First-principles data

| formula | space group | system | theory | remark | result |
|---|---|---|---|---|---|
| Mg2CoH5 | P4/nmm | holes | HSE06 + SOC | - | 900 K Seebeck coefficient when doped to 1e+18 carriers per cubic centimeter 705 μV K⁻¹; 900 K Seebeck coefficient when doped to 1e+19 carriers per cubic centimeter 517 μV K⁻¹; 900 K Seebeck coefficient when doped to 1e+20 carriers per cubic centimeter 320 μV K⁻¹; 900 K Seebeck coefficient when doped to 1e+21 carriers per cubic centimeter 135 μV K⁻¹ |
| strontium gadolinium aluminum oxide SrGdAl3O7 | Cmm2 | Mössbauer hyperfine parameters of 155Gd | DFT-r2SCAN | - | Gd Mössbauer isomer shift with respect to a source in SmPd3 0.59 mm/s; quadrupole coupling eQV_zz at the Gd site -11.53 mm/s; electric field gradient (EFG) V_zz at gadolinium nuclei -26.2 ×10²¹ V/m²; electric field gradient asymmetry η at the gadolinium nucleus 0.33 |
| C15 CaNi2 | Fd-3m | (111) surface, ending in half a plane of Ni over Ca | DFT-r2SCAN | - | vertical relaxation of surface nickel (negative towards the centre of the slab) -0.33 Å |
| Fm-3m Rh(100) grown on Fm-3m SrSe(100) | - | - | r²SCAN+rVV10 | this method failed a lab check: work of separation | work per unit area to separate the interface into two free surfaces 1.68 J/m² |
| chromium iron cobalt silicide CrFeCoSi | F-43m | - | PET-OMat-S (machine-learned potential) | - | wavenumber of the lowest-lying optical phonon at the Brillouin zone centre (negative if imaginary) 225.4 cm-1 |
| P63/mcm Sc5Si3(10-10) grown on Pa-3 MgTe2(110) | - | - | r²SCAN+rVV10 | - | shortest film–substrate distance 2.73 Å; interface dipole potential step ΔV -1.03 eV |
| WCu2Ni | Pmmm | - | DFT-HSE06 | - | enthalpy of formation 0.42 eV atom⁻¹ |
| vanadium platinum germanide V6PtGe | Pm-3 | - | DFT-r2SCAN | - | maximum local spin magnetic moment μ_spin within a sphere 0.54 μB |
| zirconium aluminum nitride Zr5Al3N | P63/mcm | (21-30) surface plane | DFT (LDA) | - | electron work function 4.55 eV |
| Li(O2)4 | R-3m | - | DFT-r2SCAN | - | optical reflectivity R at 450 nm 11 %; optical reflectivity R at 550 nm 6 %; optical reflectivity R at 633 nm 3 %; optical reflectivity R at 650 nm 3 % |
| hafnium iridium selenide Hf6IrSe2 | P-62m | - | DFT-r2SCAN | - | hyperbolic bandwidth 0.00 eV; average interband ε₂ between 800 and 2500 nm 43 |
| calcium scandium selenide CaSc2Se4 | P2/m | - | r²SCAN + SOC | The undoped crystal's own electrons and holes change the coefficient by 10 μV/K or more up to 10¹⁸ per cm³ at 900 K, and the second set's often at heavier doping and lower temperature too. Those values hang on the gap, and on giving electrons and holes the same relaxation time. r2SCAN usually makes a gap too narrow. HSE06 gives these bands a gap of 1.42 eV | σ/τ (undoped, best-conducting axis, 600 K) 0.00076 ×10¹⁸ per Ω m s; σ/τ (undoped, best-conducting axis, 900 K) 0.030 ×10¹⁸ per Ω m s; electrical conductivity divided by relaxation time (undoped, second-best conducting axis, 600 K) 0.00068 ×10¹⁸ per Ω m s; electrical conductivity divided by relaxation time (undoped, second-best conducting axis, 900 K) 0.025 ×10¹⁸ per Ω m s; undoped electrical conductivity normalised by relaxation time τ (third principal axis, 600 K) 0.00028 ×10¹⁸ per Ω m s; undoped electrical conductivity normalised by relaxation time τ (third principal axis, 900 K) 0.011 ×10¹⁸ per Ω m s |
| Ta-Ni-Mo compound Ta2NiMo6 | C2/m | - | DFT-HSE06 | - | cell volume per atom 15.5 A^3/atom |
| MoAs | P63/mmc | - | DFT-PBEsol | - | calculated band gap 0.00 eV |
| sodium manganese fluoride NaMnF4 | P21/c | (10-1) surface plane, top layer F, then F and NaMn, from the bulk band edges | r²SCAN+U | - | surface IP 7.57 eV |
| magnesium manganese nitride MgMnN2 | R-3m | - | PBEsol+DMFT at 600 K | - | spectral weight on magnetic ions normalised to the total at the poorer edge of the DMFT energy gap, assigned 0 if there is no gap or a broad band sets it 46 %; DMFT average long-lived local moment per Mn atom 2.94 μB |
| lanthanum palladium gallium silicide La2Pd4GaSi3 | P-4m2 | - | DFT-r2SCAN | - | shear modulus μ 43.2 GPa; elastic modulus 116 GPa; Poisson's ratio 0.34; ρ 7.64 g/cc; bulk modulus −V(∂P/∂V) 125 GPa; Ranganathan–Ostoja-Starzewski anisotropy index 0.93 |
| molybdenum vanadium selenide MoVSe4 | P-6m2 | - | BEEF-vdW | - | largest single-site spin moment (m_max) 1.017 μB |
| barium cerium manganese oxide Ba3CeMn2O9 | P-3m1 | - | r²SCAN+U | - | enthalpy of formation -2.81 eV atom⁻¹ |
| rubidium magnesium thorium telluride Rb2MgThTe4 | P2/m | - | r²SCAN+rVV10 | - | m_e* 0.75 m_e |
| cesium plutonium telluride CsPuTe2 | R-3m | - | r²SCAN+rVV10 | - | avg. Bader vol. (Cs) 40.7 Å3; avg. Bader vol. (Pu) 23.8 Å3; avg. Bader vol. (Te) 49.4 Å3 |
| Fm-3m SrS(100) on Fm-3m CsF(100) | - | - | r²SCAN+rVV10 | - | work per unit area to separate the interface into two free surfaces 0.606 J/m²; shortest film–substrate distance 2.62 Å; interface dipole potential step ΔV 2.74 eV |
| Ba-Pd-Sn compound Ba3Pd2Sn7 | Cmmm | - | DFT-r2SCAN | - | product of resistivity and electron mean free path along the least favourable axis 41.3 ×10⁻¹⁶ Ω m² |
| zirconium chromium antimonide Zr5CrSb2 | I4/mcm | - | DFT-r2SCAN | - | magnetization M 0.00 μB/atom |